Calculated properties

Task: estimate the PET-OMat-S (machine-learned potential) result for hexagonal Mg₃YZn₃ (P6₃/m).
Answer: unit cell volume (Z = 2) 284.9 Å³

Q: What does PET-OMat-S (machine-learned potential) give for cubic Ba₂PdS (Fd3̄m)?
A: The cell volume is 2223 Å³ and the number of atoms in the cell is 64.

Q: What does r2SCAN give for orthorhombic TaV₄W₃ (Pmmm)?
A: The cell volume is 117.7 Å³, the number of formula units Z is 1 and the volume per atom is 14.71 Å³.

Task: estimate the PBEsol result for rhombohedral Ti₄C₃ (R3̄m).
Answer: volume of the unit cell (hexagonal axes) 236.2 Å³, number of atoms in the cell 21 and volume per atom 11.25 Å³

Task: estimate the r2SCAN+D3(BJ) result for rhombohedral InGa₄N₂As₃ (R3m).
Answer: conventional cell volume (hexagonal axes) 559.9 Å³, number of atoms in the cell 30 and volume per atom 18.66 Å³

Task: estimate the r2SCAN result for rhombohedral PbCd₃Se₄ (R3m).
Answer: unit cell volume (hexagonal axes, 24 atoms) 750.7 Å³

Task: estimate the PET-MAD-S 1.6 (machine-learned potential) result for monoclinic Ta₅W (C2/m).
Answer: conventional cell volume (12 atoms) 212.4 Å³ and volume per atom 17.70 Å³

Q: What does PET-OMAD-S (machine-learned potential) give for trigonal ordered In₀.₅Ga₀.₅Sb (P3m1)?
A: The conventional cell volume (4 atoms) is 126.1 Å³.